Computed values

According to HSE, Ag2ScGaSe4 (space group I-4) has a clamped-ion dielectric permittivity ε(∞) of 6.30, an optical index n of 2.51, a birefringence δ of 0.010, a reflectance in the transparent region below the gap of 0.185 and an electronic polarisability of 31.5 Å³ per formula unit.

According to r²SCAN and r²SCAN+rVV10, K2P3 (space group Fmmm) has a clamped-ion dielectric permittivity ε(∞) of 4.68, an ionic contribution to the dielectric constant of 2.60, an optical index n of 2.16, a birefringence δ of 0.396, a reflectance in the transparent region below the gap of 0.135 and an electronic polarisability of 18.4 Å³ per formula unit.

At the HSE level, Hf3ZrO8 (space group P-1) shows a clamped-ion dielectric permittivity ε(∞) of 4.34, an optical index n of 2.08, a birefringence δ of 0.078, a reflectance in the transparent region below the gap of 0.123 and an electronic polarisability of 17.5 Å³ per formula unit.

At the HSE level, SrMgSF2 (space group P4mm) shows a clamped-ion dielectric permittivity ε(∞) of 3.01, an optical index n of 1.73, a birefringence δ of 0.104, a reflectance in the transparent region below the gap of 0.072 and an electronic polarisability of 8.35 Å³ per formula unit.

According to r²SCAN, Ti3O3N2 (space group Cmcm) has a clamped-ion dielectric permittivity ε(∞) of 7.73, an ionic contribution to the dielectric constant of 31.9, an optical index n of 2.78, a birefringence δ of 0.449, a reflectance in the transparent region below the gap of 0.222 and an electronic polarisability of 15.1 Å³ per formula unit.

According to r²SCAN and HSE06, LuRuO4 (space group P2_1/c) has a clamped-ion dielectric permittivity ε(∞) of 7.29, an ionic contribution to the dielectric constant of 22.4, an optical index n of 2.70, a birefringence δ of 0.278, a reflectance in the transparent region below the gap of 0.211 and an electronic polarisability of 11.3 Å³ per formula unit.

According to HSE, Bi6WO12 (space group R-3) has a clamped-ion dielectric permittivity ε(∞) of 5.37, a lowest zone-center optical phonon frequency of 59 cm⁻¹ and an ω_max(Γ) with LO–TO splitting of 843 cm⁻¹.

At the HSE level, P (phosphorus) (space group Pm) shows a clamped-ion dielectric permittivity ε(∞) of 7.18, an optical index n of 2.68, a birefringence δ of 1.131, a reflectance in the transparent region below the gap of 0.208 and an electronic polarisability of 3.97 Å³ per formula unit. Experimentally, P (I-43m) has a refractive index of 2.1442 (at 589 nm, isotropic form). Experimentally, P (black phosphorus, Cmce) has a size of the birefringence of 0.245 (at 520 nm).

At the r²SCAN and r²SCAN+rVV10 level, C12H8CdN2O4S (space group P-42_1m) (remark: has imaginary modes) shows a clamped-ion dielectric permittivity ε(∞) of 2.88, an optical index n of 1.70, a birefringence δ of 0.421, a reflectance in the transparent region below the gap of 0.067, an electronic polarisability of 31.0 Å³ per formula unit and a wavenumber of the highest-lying longitudinal polar phonon of 3216 cm⁻¹.

According to HSE, ZrV3O9 (space group Cc) has a clamped-ion dielectric permittivity ε(∞) of 3.93, an optical index n of 1.98, a birefringence δ of 0.059, a reflectance in the transparent region below the gap of 0.108 and an electronic polarisability of 26.1 Å³ per formula unit.

According to r²SCAN and PBEsol+U, Y2ScCrS6 (space group P21/c) has a clamped-ion dielectric permittivity ε(∞) of 9.62, an ionic contribution to the dielectric constant of 10.9, an optical index n of 3.10, a birefringence δ of 0.153, a reflectance in the transparent region below the gap of 0.263 and an electronic polarisability of 35.7 Å³ per formula unit.

At the r²SCAN+U and HSE06 level, LaMo(PO4)2 (space group P-3m1) (remark: has imaginary modes) shows a clamped-ion dielectric permittivity ε(∞) of 3.17, an optical index n of 1.78, a birefringence δ of 0.031, a reflectance in the transparent region below the gap of 0.079, an electronic polarisability of 16.2 Å³ per formula unit and a wavenumber of the highest-lying longitudinal polar phonon of 1176 cm⁻¹.